First-principles data

| crystal | space group | theory | result |
|---|---|---|---|
| Ba2CaMgCd2Sb2As2 | Cm | MACE-MPA-0 (machine-learned potential) | unit cell volume 603.6 Å³; number of atoms in the cell 20; volume per atom 30.18 Å³ |
| tetragonal Hf-Pd compound Hf2Pd | No. 139 | DFT-PBEsol | unit cell volume 112.9 Å³; number of atoms in the cell 6 |
| K2TeO4 | I4/mmm | hybrid DFT (HSE06) | unit cell volume (14 atoms) 209.2 Å³; volume per atom 14.94 Å³ |
| Ta18MoGe11 | C2 | DFT (r2SCAN) | unit cell volume (60 atoms) 997.8 Å³; volume per atom 16.63 Å³ |
| trigonal Sn2Si4C3Ge3 | No. 156 | rev-vdW-DF2 | unit cell volume 200.1 Å³; number of atoms in the cell 12 |
| BaCuSn | Imm2 | DFT (r2SCAN) | unit cell volume (12 atoms) 335.3 Å³ |
| orthorhombic Ag-In-Sn compound Ag3In3Sn2 | No. 25 | DFT-PBEsol | unit cell volume 179.6 Å³; number of formula units Z 1 |
| CuRuO2 | R-3m | DFT (LDA) | unit cell volume (hexagonal axes, Z = 3) 124.6 Å³ |
| orthorhombic lutetium titanium gallium nitride Lu2Ti4Ga3N3 | No. 63 | DFT-PBEsol | unit cell volume 663.4 Å³; number of atoms in the cell 48; volume per atom 13.82 Å³ |
| cubic Au-Cu-Ni-Sn compound AuCuNiSn | No. 216 | AM05 | unit cell volume (16 atoms) 239.8 Å³; volume per atom 14.99 Å³ |
| orthorhombic potassium manganese tin oxide KMn2SnO6 | No. 40 | r2SCAN+rVV10 | unit cell volume (Z = 4) 602.4 Å³ |
| rocksalt tin(II) selenide | No. 225 | DFT (r2SCAN) | unit cell volume (Z = 4) 217.7 Å³; volume per atom 27.21 Å³ |
| WCu8 | I4/mmm | BEEF-vdW | unit cell volume 231.7 Å³; number of atoms in the cell 18; volume per atom 12.87 Å³ |
| orthorhombic molybdenum germanide MoGe | No. 63 | DFT-PBEsol | unit cell volume (Z = 4) 121.2 Å³; volume per atom 15.15 Å³ |
| MgMo2O5 | Cmcm | r2SCAN+U | unit cell volume (32 atoms) 402.6 Å³ |
| triclinic zinc tin mercury telluride Zn2Sn2HgTe5 | No. 1 | PET-OMAD-S (machine-learned potential) | unit cell volume 301.3 Å³; number of formula units Z 1; volume per atom 30.13 Å³ |
| NdCoAl | Pnma | DFT-PBE | unit cell volume 230.2 Å³; number of formula units Z 4 |
| orthorhombic strontium calcium phosphide Sr2CaP4 | No. 43 | hybrid DFT (HSE06) | unit cell volume (56 atoms) 1395 Å³ |
| hexagonal Sr3BO3As | No. 194 | DFT (r2SCAN) | unit cell volume 314.1 Å³; number of atoms in the cell 16 |
| cubic WMnSrBaO6 | No. 216 | DFT-PBEsol | unit cell volume (40 atoms) 526.1 Å³ |
| orthorhombic BeCd4Se2Te3 | No. 44 | hybrid DFT (HSE06) | unit cell volume (Z = 2) 599.1 Å³ |
| La2AuAl | P4/mmm | DFT (r2SCAN) | unit cell volume (Z = 1) 109.4 Å³ |
| PbZrO4 | P2/c | DFT-PBEsol | unit cell volume 157.1 Å³; number of formula units Z 2 |
| monoclinic W-Ni-Os compound WNi2Os3 | No. 11 | DFT-PBE | unit cell volume (Z = 2) 161.4 Å³ |